Calculated properties

Compound, Symmetry, Functional, Result
Nb5Ru6Ge, "Immm, No. 71", r2SCAN, nearest neighbours (Ru–Ge) 2.61 Å; nearest neighbours (Nb–Ru) 2.65 Å
Ti5Mo4Zn, "P4/mmm, No. 123", r2SCAN, nearest neighbours (Ti–Mo) 2.66 Å; nearest neighbours (Ti–Zn) 2.78 Å
SrMgAg, "P-62m, No. 189", r2SCAN, nearest neighbours (Mg–Ag) 2.94 Å; nearest neighbours (Sr–Ag) 3.31 Å
Ba3U2PuO9, "C2/m, No. 12", r2SCAN+U, nearest neighbours (U–O) 2.16 Å; nearest neighbours (Pu–O) 2.28 Å; nearest neighbours (Ba–O) 2.68 Å
KLiPuBr5, "C2/c, No. 15", r2SCAN+rVV10, nearest neighbours (Li–Br) 2.48 Å; nearest neighbours (Pu–Br) 2.86 Å; nearest neighbours (K–Br) 3.22 Å
KPu2F8, "C2/m, No. 12", r2SCAN+U, nearest neighbours (Pu–F) 2.30 Å; nearest neighbours (K–F) 2.76 Å
SrCa5, Cm, r2SCAN, nearest neighbours (Ca–Ca) 3.89 Å
Nb2V3B6, "Cmmm, No. 65", r2SCAN, nearest neighbours (B–B) 1.71 Å; nearest neighbours (V–B) 2.29 Å; nearest neighbours (Nb–B) 2.33 Å
K2ReBr4Cl2, C2/m, r2SCAN+rVV10, nearest neighbours (Re–Cl) 2.36 Å; nearest neighbours (Re–Br) 2.52 Å; nearest neighbours (K–Cl) 3.17 Å
Rb3ZnBr5, "Pnma, No. 62", r2SCAN+rVV10, nearest neighbours (Zn–Br) 2.39 Å; nearest neighbours (Rb–Br) 3.32 Å
BaBe2(PO4)2, P-3m1, r2SCAN, nearest neighbours (P–O) 1.50 Å; nearest neighbours (Be–O) 1.56 Å; nearest neighbours (Ba–O) 2.98 Å
Ga2SeS2, "Cc, No. 9", r2SCAN, nearest neighbours (Ga–S) 2.21 Å; nearest neighbours (Ga–Se) 2.43 Å